{"compound": "BeP₂", "space_group": "C2/c", "system": "phosphorus-site sulfur, 8f site at (0.17, 0.06, 0.92)", "method": "r2SCAN with HSE06 band edges", "emission width at 300 K (hole capture at charge 0) [eV]": 0.34}
{"compound": "Fe₃Pd(210) surface", "space_group": "Fm3̄m", "method": "DFT (r2SCAN)", "surface energy [J/m²]": 2.18}
{"compound": "MnOF(100) surface", "space_group": "C2/m", "system": "F-terminated, with Mn₂O₂ beneath", "method": "r2SCAN+U", "tensile surface stress averaged over directions [N/m]": 0.2}
{"compound": "In₂SiO₅", "space_group": "Pnnm", "system": "for T = 300 K", "method": "DFT (r2SCAN)", "lattice thermal conductivity [W/(m K)]": 6.4, "isotopically pure lattice thermal conductivity [W/(m K)]": 6.4, "lattice thermal conductivity in 100 nm grains [W/(m K)]": 3.8, "lattice thermal diffusivity [mm²/s]": 3.1, "isochoric heat capacity [MJ/(m³ K)]": 2.06, "heat capacity weighted anharmonic linewidth percent of frequency": 1.6}
{"compound": "interface between crystalline NbTi and a-HfO₂, interfacial oxygen 7 nm⁻²", "method": "r2SCAN with HSE06 band edges", "remark": "a learned potential made the glass; doubtful", "hole barrier [eV]": 4.239}
{"compound": "Cr₈Pt", "space_group": "I4/mmm", "method": "DFT (PBEsol)", "calculated band gap [eV]": 0.00}
{"compound": "lammerite (Cu3(AsO4)2)", "space_group": "P21/c", "method": "r2SCAN+U", "net moment [μB per atom]": 0.00}
{"compound": "NaPO₃", "space_group": "P1̄", "system": "missing oxygen atom, Wyckoff position 2i (0.13, 0.73, 0.51), at the chemical potential limit that most favours the defect", "method": "r2SCAN with HSE06 band edges", "remark": "further charges may be stable", "formation energy with Fermi level at valence band top (charge +2) [eV]": -4.15, "formation energy with Fermi level at valence band top (charge +1) [eV]": -0.88, "formation energy with Fermi level at valence band top (charge 0) [eV]": 1.09}